DFT results

Ba2(O2)F6 (P-1) was studied in r2SCAN, where its ratio of bulk to shear moduli (K/G) equals 3.22, its longitudinal acoustic velocity equals 3.71 km s⁻¹, its sound velocity v_T (shear mode) equals 1.74 km s⁻¹, its average sound speed v_avg equals 1.95 km s⁻¹, its Θ_D equals 225 K and its minimum lattice thermal conductivity κ_min equals 0.60 W/mK.
Ag2CuTeSe4 (I-4) was studied in r²SCAN+rVV10 (remark: metallic, and in good metals electrons carry most of the heat), where its ratio of bulk to shear moduli (K/G) equals 10.7, its longitudinal acoustic velocity equals 3.16 km s⁻¹, its sound velocity v_T (shear mode) equals 0.91 km s⁻¹, its average sound speed v_avg equals 1.04 km s⁻¹, its Θ_D equals 105 K and its minimum lattice thermal conductivity κ_min equals 0.32 W/mK.
Within r²SCAN+rVV10, C10H14MnN8O2 (P-1) is found to have a ratio of bulk to shear moduli (K/G) of 2.19, a longitudinal acoustic velocity of 3.81 km s⁻¹, a sound velocity v_T (shear mode) of 2.03 km s⁻¹, an average sound speed v_avg of 2.27 km s⁻¹, a Θ_D of 316 K and a minimum lattice thermal conductivity κ_min of 0.96 W/mK.
Within r²SCAN+U, Na3Co(CO3)2Cl (Fd-3) is found to have a ratio of bulk to shear moduli (K/G) of 1.79, a longitudinal acoustic velocity of 5.91 km s⁻¹, a sound velocity v_T (shear mode) of 3.34 km s⁻¹, an average sound speed v_avg of 3.72 km s⁻¹, a Θ_D of 469 K and a minimum lattice thermal conductivity κ_min of 1.3 W/mK.
Within r2SCAN, V2MoRh (Cmcm) (remark: metallic, and in good metals electrons carry most of the heat) is found to have a ratio of bulk to shear moduli (K/G) of 2.17, a longitudinal acoustic velocity of 6.40 km s⁻¹, a sound velocity v_T (shear mode) of 3.42 km s⁻¹, an average sound speed v_avg of 3.82 km s⁻¹, a Θ_D of 472 K and a minimum lattice thermal conductivity κ_min of 1.3 W/mK.
Cu2NiSnSe4 (C2) was studied in r2SCAN, where its ratio of bulk to shear moduli (K/G) equals 2.66, its longitudinal acoustic velocity equals 4.06 km s⁻¹, its sound velocity v_T (shear mode) equals 2.03 km s⁻¹, its average sound speed v_avg equals 2.28 km s⁻¹, its Θ_D equals 241 K and its minimum lattice thermal conductivity κ_min equals 0.57 W/mK.
Within r²SCAN+rVV10, BaIn2Te2S2 (Cccm) is found to have a ratio of bulk to shear moduli (K/G) of 1.81, a longitudinal acoustic velocity of 3.19 km s⁻¹, a sound velocity v_T (shear mode) of 1.80 km s⁻¹, an average sound speed v_avg of 2.00 km s⁻¹, a Θ_D of 185 K and a minimum lattice thermal conductivity κ_min of 0.37 W/mK.
Within r²SCAN+rVV10, Pb2P2Se6 (P21/c) is found to have a ratio of bulk to shear moduli (K/G) of 2.28, a longitudinal acoustic velocity of 3.06 km s⁻¹, a sound velocity v_T (shear mode) of 1.61 km s⁻¹, an average sound speed v_avg of 1.80 km s⁻¹, a Θ_D of 181 K and a minimum lattice thermal conductivity κ_min of 0.40 W/mK.